We ran HSE06 on Se substituting for O in a-ZrO (atomic ratio Zr:O = 33.3:66.7) (site average) (remark: this method failed its lab check; a learned potential made the glass) and found that its effective U for charge state +1 is -0.85 eV.

When Bi substituting for Si in a-SiNO (atomic ratio Si:N:O = 40:40:20) (site average) is calculated with HSE06 (remark: this method failed its lab check in oxides; a learned potential made the glass; only 1 of 6 sites gave a value), the effective U for charge state 0 is 0.48 eV.

We ran HSE06 on Se substituting for In in a-InGaZnO (atomic ratio In:Ga:Zn:O = 14.3:14.3:14.3:57.1) (site average) (remark: this method failed its lab check; a learned potential made the glass; only 3 of 6 sites gave a value) and found that its effective U for charge state +2 is -1.09 eV.

We ran HSE06 on interstitial Cl in amorphous MgAl2O4 (mean over sites) (remark: this method failed its lab check; a learned potential made the glass) and found that its effective U for charge state 0 is -0.41 eV.

We ran HSE06 on interstitial Pt in a-Si3N4 (site average) (remark: this method failed its lab check in oxides; a learned potential made the glass; only 2 of 6 sites gave a value) and found that its effective U for charge state +2 is 0.69 eV.

When Re substituting for W in a-WO (atomic ratio W:O = 25:75) (site average) is calculated with HSE06 (remark: this method failed its lab check; a learned potential made the glass), the effective U for charge state 0 is 0.72 eV.